First-principles data

| crystal | symmetry | theory | cell volume [Å³] | number of formula units Z |
|---|---|---|---|---|
| CaYV2O6 | P1 | r2SCAN+U | 110.3 | 1 |